First-principles data

LaY2In6 [P6/mmm] was studied in DFT (PBEsol), where its unit cell volume (Z = 1) equals 227.5 Å³. monoclinic Nb2AlZrC3 [Cm, monoclinic] was studied in r2SCAN meta-GGA, where its unit cell volume equals 179.9 Å³ and its number of atoms in the cell equals 14. tetragonal CuVTi2 [P42/mmc, tetragonal] was studied in r2SCAN+SOC, where its unit cell volume (Z = 2) equals 115.0 Å³ and its volume per atom equals 14.37 Å³. Within B1WC, monoclinic Be3CdS2Te2 [Pm, monoclinic] is found to have a volume of the conventional unit cell (Z = 1) of 163.7 Å³. Pb3CdS4 [Pmn21] was studied in HSE06 hybrid DFT, where its unit-cell volume (Z = 2) equals 409.0 Å³. Within r2SCAN meta-GGA, tetragonal Zr2N [I41/amd, tetragonal] is found to have a unit-cell volume (12 atoms) of 197.0 Å³ and a volume per atom of 16.42 Å³. monoclinic ordered Ba0.5Sr0.5Si2 [P2/m, monoclinic] was studied in DFT (PBEsol), where its volume of the unit cell (6 atoms) equals 142.3 Å³ and its volume per atom equals 23.72 Å³. orthorhombic TlGa3In2Sb6 [Pmm2, orthorhombic] was studied in PET-OMat-S (machine-learned potential), where its unit-cell volume (Z = 1) equals 403.4 Å³. Within r2SCAN meta-GGA, tetragonal Y2Si [I4/mmm, tetragonal] is found to have a unit cell volume of 304.2 Å³ and a number of formula units Z of 4. Within DFT (PBE), GdCl3 [P63/m] is found to have a unit cell volume of 200.9 Å³ and a number of atoms in the cell of 8. Within DFT (PBEsol), trigonal GaYScN3 [P3m1, trigonal] is found to have a unit cell volume of 69.60 Å³ and a number of formula units Z of 1. Within DFT-LDA, trigonal ordered HfS1.5Se0.5 [P3m1, trigonal] is found to have a unit-cell volume (6 atoms) of 127.4 Å³. Dion–Jacobson Ta3Ba2CsO10 was studied in r2SCANh, where its unit cell volume equals 248.3 Å³ and its number of formula units Z equals 1. ZnAlB [P3m1] was studied in r2SCAN meta-GGA, where its unit-cell volume (Z = 2) equals 74.04 Å³. Within DFT (PBEsol), triclinic Zn2Cd3S3Te2 [P1, triclinic] is found to have a volume of the unit cell of 256.5 Å³, a number of formula units Z of 1 and a volume per atom of 25.65 Å³. Within DFT (PBE), triclinic Ti2ZrHfO8 [P1, triclinic] is found to have a cell volume of 130.7 Å³ and a number of formula units Z of 1.